First-principles data

compound  method  remark  refractive index at 1550 nm
amorphous As22Ge15Se44Te19  r2SCAN with HSE06's shift  a learned potential made the glass  2.965
a-Sn–As–Te (7 at.% Sn, 50 at.% As and 43 at.% Te)  r2SCAN with HSE06's shift  a learned potential made the glass  4.603
a-Ge–Sb–Te (14 at.% Ge, 27 at.% Sb and 59 at.% Te)  r2SCAN with HSE06's shift  a learned potential made the glass  4.994
amorphous Ge39Sb16Te45  r2SCAN with HSE06's shift  a learned potential made the glass  4.870